At the r²SCAN level, orthorhombic Ba2CuSn3 intermetallic (space group Fmmm) shows a calculated Eg of 0.00 eV.
At the HSE level, RbBiHgF6 (space group P312) shows a calculated Eg of 4.94 eV.